First-principles data

Compound, Symmetry, Method, Result
LaNb2Al4, I4/mmm, LDA+U, volume of the unit cell 260.2 Å³; number of atoms in the cell 14; volume per atom 18.59 Å³
lanthanum nickel carbide, #38, r²SCAN+D3, volume of the unit cell 109.8 Å³; number of formula units Z 2